Calculated properties

PBE gives Ta (Fm-3m) a cell volume V (4 atoms) of 75.43 Å³.
PBEsol gives MgLaAgGa2 (No. 119) a unit-cell volume of 210.3 Å³ and a number of formula units Z of 2.
PBEsol predicts that ordered Ga0.5Al0.5Bi (No. 40) has a conventional cell volume (32 atoms) of 1020 Å³.
HSE06 predicts that CaCoAgSi2 (No. 119) has a volume of the conventional unit cell of 178.5 Å³ and a number of formula units Z of 2.
r2SCAN predicts that Ga2AlP3 (No. 9) has a volume of the conventional unit cell of 488.9 Å³, a number of formula units Z of 4 and a volume per atom of 20.37 Å³.
r2SCAN gives HfPd3Au2 (No. 65) a unit cell volume (12 atoms) of 196.8 Å³.
vdW-DF3-opt2 predicts that Cu2AgZn (No. 123) has a unit cell volume of 53.69 Å³, a number of atoms in the cell of 4 and a volume per atom of 13.42 Å³.
optB88-vdW gives K2LuGaO4 (No. 10) a volume of the conventional unit cell of 112.6 Å³ and a number of atoms in the cell of 8.
PET-OMat-S (machine-learned potential) gives ordered In0.5Ga0.5P0.5As0.5 (No. 160) a unit cell volume (hexagonal axes) of 302.4 Å³ and a number of atoms in the cell of 12.
HSE06+D3 predicts that ZrN2O6F2 (No. 164) has a cell volume V of 132.9 Å³ and a number of formula units Z of 1.
r2SCAN gives Hf5N4 (No. 166) a unit cell volume (hexagonal axes) of 346.4 Å³ and a number of atoms in the cell of 27.
r2SCAN+rVV10 predicts that BaMnPF (No. 129) has a conventional cell volume (Z = 2) of 162.6 Å³.
r2SCAN predicts that K2CuFe2(SH)S3 (No. 39) has a cell volume (40 atoms) of 788.0 Å³.
r2SCAN gives Ra3CrS5 (No. 193) a volume of the conventional unit cell of 484.0 Å³ and a number of formula units Z of 2.
r2SCAN gives Zr2Pd9Ag (No. 123) a cell volume V of 190.3 Å³ and a number of formula units Z of 1.
PBE gives GeSiO4 (No. 5) a conventional cell volume of 387.1 Å³ and a number of formula units Z of 4.
OFR2 gives YbAgGe (No. 189) a cell volume V (Z = 3) of 180.1 Å³.
PBEsol gives InSb (P63/mmc) a conventional cell volume (Z = 2) of 111.2 Å³ and a volume per atom of 27.80 Å³.
rev-vdW-DF2 predicts that As4SeS (No. 7) has a cell volume of 264.5 Å³ and a number of formula units Z of 2.
rev-vdW-DF2 predicts that MnPTe3 (No. 12) has a volume of the conventional unit cell of 523.9 Å³, a number of formula units Z of 4 and a volume per atom of 26.19 Å³.
r2SCAN predicts that CuCdZnO3 (No. 164) has a unit cell volume (Z = 2) of 127.7 Å³.
r2SCAN+rVV10 gives Sr4GeP4 (No. 137) a unit cell volume (Z = 2) of 486.5 Å³.
PBE predicts that Sc3InN4 (P4/mmm) has a cell volume (8 atoms) of 95.51 Å³.
SevenNet-0 (machine-learned potential) predicts that PbS2 (No. 140) has a volume of the conventional unit cell (12 atoms) of 292.6 Å³ and a volume per atom of 24.38 Å³.
r2SCAN predicts that LaBiHI2 (No. 166) has a cell volume (hexagonal axes) of 1017 Å³ and a number of formula units Z of 6.
r2SCAN predicts that Sc2MoB6 (No. 191) has a unit cell volume (9 atoms) of 84.37 Å³.
LDA predicts that MnAu3B2C2 (P-6m2) has a volume of the conventional unit cell (Z = 1) of 92.13 Å³.
SCAN predicts that La2S3 (No. 62) has a conventional cell volume (Z = 4) of 503.0 Å³.
BEEF-vdW gives Zn4SSe2Te (No. 123) a cell volume of 165.7 Å³ and a number of formula units Z of 1.
PBEsol gives Rb2MnCl4 (I4/mmm) a unit-cell volume of 393.4 Å³ and a number of atoms in the cell of 14.
rVV10 gives CaRu2GeAs (No. 107) a conventional cell volume of 188.6 Å³ and a number of atoms in the cell of 10.
r2SCAN predicts that ZnYInGeN4 (No. 5) has a unit-cell volume (Z = 2) of 224.5 Å³ and a volume per atom of 14.03 Å³.